According to PET-OMAD-S (machine-learned potential), GeSi2 (I-4m2) has a conventional cell volume (Z = 4) of 249.5 Å³.

According to PET-OMat-S (machine-learned potential), HfZrN2 (P-6m2) has a unit-cell volume of 47.75 Å³ and a number of formula units Z of 1.

According to DFT-PBE, MnP2O6 (C2) has a unit cell volume of 264.2 Å³ and a number of atoms in the cell of 18.

According to PBE0, cesium tetrafluoroaurate(III) (Immm) has a volume of the unit cell (Z = 4) of 488.9 Å³.

According to vdW-DF-C09, α-SnO (P4/nmm) has a volume of the unit cell of 70.81 Å³ and a number of atoms in the cell of 4.

At the GAM level, Y2Fe4Si3Ge (Amm2) shows a unit cell volume of 289.3 Å³ and a number of formula units Z of 2.

According to DFT (r2SCAN), CaYPd4 (F-43m) has a cell volume (Z = 4) of 448.8 Å³.

According to SevenNet-l3i5 (machine-learned potential), CoAl2 (Fm-3m) has a unit cell volume (12 atoms) of 177.3 Å³ and a volume per atom of 14.77 Å³.